Calculated properties

crystal; space group; functional; highest principal refractive index at 1550 nm
W3MoB4Se11S; P-3m1; r2SCAN+rVV10 with the gap of HSE06, with independent particles; 3.41